DFT results

| Formula | Space group | Case | Theory | Remark | Result | observed |
|---|---|---|---|---|---|---|
| BaN | C2/m, no. 12 | - | r2SCAN+D3 | - | volume 24.1 Å^3/atom | - |
| CoIBr | I2$_{1}$2$_{1}$2$_{1}$, no. 24 | transition: Néel | r2SCAN+U fit to orders | - | mean-field Néel temperature T_N from energy mapping 103 K; Weiss temperature θ from a fit to spin-configuration energies -103 K; spin-wave bandwidth (total-energy mapping method) 18 meV; magnon velocity from energy mapping 7.3 km/s | - |
| BP, doped with 10^19 cm⁻³ Be, grown at 1100 °C with anion share 0.5 and 10^−1 bar of hydrogen, annealed at 600 °C | - | - | VASP (PBEsol with hybrid band edges) | in holes, at the solubility limit | common logarithm of the doping limit per cubic centimetre 18.64 | - |
| rock-salt SnTe | Fm-3m | - | vdW-DF3-opt2 | - | magnetic moment 0.00 μB/atom | - |
| diopside (CaMgSi$_{2}$O$_{6}$) | C2/c, no. 15 | - | r²SCAN | - | low-frequency dielectric constant 8.1 | static permittivity 10 (diopside) |
| NaAl(SO4)2 | R-3 | - | r²SCAN | - | calculated E$_{g}$ (direct) 6.80 eV | - |
| Nb$_{9}$Se | Cmcm, no. 63 | - | r²SCAN | - | density 8.46 g/cm³; energy relative to competing phases 46 meV per atom; E$_{coh}$ 6.18 eV atom⁻¹; DOS at E$_{F}$ 0.87 per eV per atom | - |
| B2 LuAg | - | - | PBE+D3(BJ) | - | volume 21.8 Å^3/atom | - |
| CuGeSeI | P3m1, no. 156 | - | DD-r2SCANH with spin-orbit coupling | - | E$_{g}$^dir − E$_{g}$ (DD-r2SCANH) 0.02 eV | - |
| ZnInAlTe4 | I-4 | - | r2SCAN+rVV10 | - | density 5.35 g/cm³; energy relative to competing phases 1 meV per atom; E$_{coh}$ 3.10 eV atom⁻¹ | - |
| GdCo4B4 | P42/nmc | - | r²SCAN | - | largest local moment 6.96 μB; saturation magnetic polarisation J$_{s}$ 1.28 T; spin polarization ratio at the Fermi energy (absolute value) 62 %; energetic preference for ferromagnetism over the lowest-lying alternative ordering 6 meV per magnetic atom | - |
| HgMoO$_{4}$ | I4$_{1}$/a, no. 88 | - | HSEsol | - | magnetic moment 0.00 μB/atom | - |
| NaLuCr$_{2}$O$_{8}$ | I$\bar{4}$, no. 82 | - | r²SCAN | - | magnetic moment 0.00 μB/atom | - |
| ordered W$_{0.75}$Mo$_{0.25}$Se$_{2}$ | Pmm2, no. 25 | ε = +3.6% along [010], all other strain components zero | HSE06@PBE | - | calculated smallest direct gap 1.546 eV | - |
| Sr$_{2}$Mn$_{4}$GeP$_{3}$ | C2/m, no. 12 | - | r²SCAN | - | density 4.69 g/cm³; E$_{coh}$ 3.91 eV atom⁻¹; DOS at E$_{F}$ 0.01 per eV per atom | - |
| NaAuSO$_{4}$ | C2/c, no. 15 | - | r²SCAN | - | density 5.16 g/cm³; E$_{coh}$ 3.99 eV atom⁻¹ | - |
| Ce$_{2}$N$_{2}$Po | C2/m, no. 12 | - | r2SCAN+rVV10 | - | magnetic moment 0.00 μB/atom | - |
| ordered Sn$_{0.2}$Si$_{0.8}$C | P3m1, no. 156 | under +1.12% shear between [1$\bar{1}$00] and [11$\bar{2}$0] | PW91 | - | calculated band-gap energy 0.96 eV | - |
| Y2InN3 | P-3m1 | - | PBE | - | volume 14.1 Å^3/atom | - |
| PdTa2Se6 | C2/m | - | PBEsol | - | density 7.93 g/cm³; DOS at E$_{F}$ 0.20 per eV per atom | - |
| Th$_{3}$Al$_{2}$ | P4/mbm, no. 127 | - | r²SCAN | - | volume 28.1 Å^3/atom | - |
| MgIn$_{2}$Se$_{4}$ | P2$_{1}$/m, no. 11 | - | r²SCAN | - | density 4.80 g/cm³; energy relative to competing phases 26 meV per atom; E$_{coh}$ 3.28 eV atom⁻¹ | - |
| beta-pyrochlore CsW$_{2}$O$_{6}$ | - | (001) biaxial strain, ε = +1% | PBE | - | DOS near E$_{F}$ (about ±0.4 eV) 0.505 states/eV per atom; energy difference ΔE with respect to the unstrained lattice 2.090 meV per atom; direction-averaged in-plane stress σ$_{ip}$ (positive for tension) 2.333 GPa | - |
| Li$_{2}$CN$_{2}$ | I4/mmm, no. 139 | - | r2SCAN+D4 | - | density 1.56 g/cm³; energy relative to competing phases -362 meV per atom | density 1.51 g/cm³ (tetragonal) |
| RbAu | Pm$\bar{3}$m, no. 221 | - | PBEsol | - | density 7.20 g/cm³; DOS at E$_{F}$ 0.01 per eV per atom | density 6.78 g/cm³ (CsCl type) |
| Cu with 0.18% Zr, 80 nm grains and Σ5(310) boundaries | - | - | PBE activation and segregation energies in a Korhonen-type stress, solute and void model | - | log₁₀ of the lifetime τ in hours 6.36 | - |
| Na$_{2}$B$_{3}$ | I4/mmm, no. 139 | - | r2SCAN+rVV10 | - | density 2.18 g/cm³; energy relative to competing phases 154 meV per atom; E$_{coh}$ 4.16 eV atom⁻¹ | - |
| CsCl-type LuAu | - | (001) biaxial strain, ε = +1.5% | r²SCAN | doubtful | energy difference ΔE with respect to the unstrained lattice 4.753 meV per atom | - |
| zinc-blende CdTe | F-43m | +2% biaxial strain in the (001) plane | LDA | - | wavenumber of the lowest-lying optical phonon at the Brillouin zone centre (negative if imaginary) 143.0 cm-1 | - |
| ZrWSi | P3m1, no. 156 | - | PBEsol | - | density 9.474 g/cm³; avg. NN distance r$_{NN}$ 2.539 angstrom; lattice parameter a 3.319 angstrom; unit-cell parameter c 5.571 angstrom; ⟨d⟩ from the Si site to its 6 NNs 2.577 angstrom | - |
| Tb$_{2}$CdTl$_{3}$ | P3m1, no. 156 | - | r²SCAN | - | formation energy per atom -0.35 eV atom⁻¹ | - |
| ordered Ge$_{0.875}$Si$_{0.125}$ | P3m1, no. 156 | neutral interstitial F atom, 32-atom cell, Si-rich growth conditions | TPSS | doubtful: it includes the strain energy of another functional's geometry | formation enthalpy -2.10 eV | - |